DFT results

At the r2SCAN+rVV10 level, GdOI (space group P4/nmm) shows an electron DOS mass mde of 4.7 m_e, an effective density of states in the conduction band at 300 K of 2.5e+20 per cm³, a ΔE to next CB (same spin) of 0.08 eV, a hole effective mass of 0.76 m_e, a density of states effective mass of holes of 4.0 m_e and a VB effective density of states at 300 K of 2e+20 per cm³.
At the r2SCAN+rVV10 level, C10H8CuN2O6PV (space group P-1) shows an electron DOS mass mde of 20 m_e, an effective density of states in the conduction band at 300 K of 2.3e+21 per cm³, a ΔE to next CB (same spin) of 0.42 eV, a density of states effective mass of holes of 18 m_e, a VB effective density of states at 300 K of 1.9e+21 per cm³ and a ΔE to next VB (same spin) of 0.26 eV.
At the r2SCAN+rVV10 level, Cs3Rb2NpS6 (space group C2/m) shows an electron DOS mass mde of 30 m_e, an effective density of states in the conduction band at 300 K of 4.2e+21 per cm³, a CB1–CB2 separation of 0.38 eV, a hole effective mass of 5.0 m_e, a density of states effective mass of holes of 11 m_e and a VB effective density of states at 300 K of 8.8e+20 per cm³.
According to r2SCAN+U, Ra2NiPoO6 (space group R-3m) has an electron DOS mass mde of 0.46 m_e, an effective density of states in the conduction band at 300 K of 7.9e+18 per cm³, a ΔE to next CB (same spin) of 0.77 eV, a hole effective mass of 2.3 m_e, a density of states effective mass of holes of 5.5 m_e and a VB effective density of states at 300 K of 3.3e+20 per cm³.
At the r2SCAN level, InAl2N3 (space group Cc) shows an electron DOS mass mde of 0.25 m_e, an effective density of states in the conduction band at 300 K of 3.2e+18 per cm³, a CB1–CB2 separation of 2.73 eV, a hole effective mass of 1.7 m_e, a density of states effective mass of holes of 3.7 m_e and a VB effective density of states at 300 K of 1.8e+20 per cm³.
According to r2SCAN+rVV10, CsPtO2 (space group Cmcm) has an electron DOS mass mde of 22 m_e, an effective density of states in the conduction band at 300 K of 2.6e+21 per cm³, a ΔE to next CB (same spin) of 0.00 eV, a hole effective mass of 1.7 m_e, a density of states effective mass of holes of 12 m_e and a VB effective density of states at 300 K of 1.1e+21 per cm³.
According to r2SCAN+rVV10, LiZn2InTe4 (space group I-42m) has an electron DOS mass mde of 0.17 m_e, an effective density of states in the conduction band at 300 K of 1.8e+18 per cm³, a CB1–CB2 separation of 0.61 eV, a hole effective mass of 0.60 m_e, a density of states effective mass of holes of 1.7 m_e and a VB effective density of states at 300 K of 5.6e+19 per cm³.
According to r2SCAN+rVV10, C20H14F2 (space group P21/c) has an electron DOS mass mde of 5.0 m_e, an effective density of states in the conduction band at 300 K of 2.8e+20 per cm³, a CB1–CB2 separation of 0.01 eV, a hole effective mass of 1.9 m_e, a density of states effective mass of holes of 2.2 m_e and a VB effective density of states at 300 K of 8e+19 per cm³.
According to r2SCAN, YScSe3 (space group Cmcm) has an electron DOS mass mde of 0.67 m_e, an effective density of states in the conduction band at 300 K of 1.4e+19 per cm³, a CB1–CB2 separation of 0.53 eV, a hole effective mass of 0.53 m_e, a density of states effective mass of holes of 0.60 m_e and a VB effective density of states at 300 K of 1.2e+19 per cm³.
According to r2SCAN+rVV10, C10H7F2MnO2 (space group P-1) has an electron DOS mass mde of 5.0 m_e, an effective density of states in the conduction band at 300 K of 2.8e+20 per cm³, a CB1–CB2 separation of 0.06 eV, a hole effective mass of 33 m_e, a density of states effective mass of holes of 18 m_e and a VB effective density of states at 300 K of 1.9e+21 per cm³.
At the r2SCAN level, Ca4PS2Cl (space group I4/mmm) shows an electron DOS mass mde of 0.72 m_e, an effective density of states in the conduction band at 300 K of 1.5e+19 per cm³, a CB1–CB2 separation of 0.00 eV, a hole effective mass of 0.78 m_e, a density of states effective mass of holes of 1.2 m_e and a VB effective density of states at 300 K of 3.5e+19 per cm³.
At the r2SCAN+rVV10 level, Eu(NH3)2Cl2 (space group C2/m) shows an electron DOS mass mde of 0.28 m_e, an effective density of states in the conduction band at 300 K of 3.8e+18 per cm³, a ΔE to next CB (same spin) of 0.57 eV, a separation between the spin-up and spin-down conduction band minima of 0.15 eV, a density of states effective mass of holes of 31 m_e and a VB effective density of states at 300 K of 4.4e+21 per cm³.
At the r2SCAN level, CsYbP2O7 (space group P21/c) shows an electron DOS mass mde of 12 m_e, an effective density of states in the conduction band at 300 K of 1e+21 per cm³, a ΔE to next CB (same spin) of 0.00 eV, a separation between the spin-up and spin-down conduction band minima of 4.57 eV, a hole effective mass of 38 m_e and a density of states effective mass of holes of 12 m_e.
At the r2SCAN level, Tb2Si2O7 (space group P-1) shows an electron DOS mass mde of 0.57 m_e, an effective density of states in the conduction band at 300 K of 1.1e+19 per cm³, a CB1–CB2 separation of 0.33 eV, a hole effective mass of 15 m_e, a density of states effective mass of holes of 8.4 m_e and a VB effective density of states at 300 K of 6.1e+20 per cm³.
According to r2SCAN, Sc6UO12 (space group R-3) has an electron DOS mass mde of 21 m_e, an effective density of states in the conduction band at 300 K of 2.5e+21 per cm³, a CB1–CB2 separation of 0.71 eV, a hole effective mass of 3.2 m_e, a density of states effective mass of holes of 10 m_e and a VB effective density of states at 300 K of 8e+20 per cm³.
According to r2SCAN+rVV10, C15H14Cl2FNO3 (space group P-1) has an electron DOS mass mde of 10 m_e, an effective density of states in the conduction band at 300 K of 8e+20 per cm³, a CB1–CB2 separation of 0.00 eV, a hole effective mass of 14 m_e, a density of states effective mass of holes of 8.7 m_e and a VB effective density of states at 300 K of 6.5e+20 per cm³.